Computed values

Calculations on Zn4SeS3 [R3m] with HSE06 yield a unit cell volume (hexagonal axes) of 497.5 Å³ and a number of formula units Z of 3.
With PBE, we obtain for Ti9Rh7 [Pm-3m] a unit cell volume (Z = 1) of 241.6 Å³.